Calculated properties

Crystal & Space group & System & Theory & Mean isomer shift against InSb [mm/s] \\
\hline
La8SnSb5 & I-4 & Sb-121 Moessbauer spectrometry & r2SCAN+rVV10 & 1.26 \\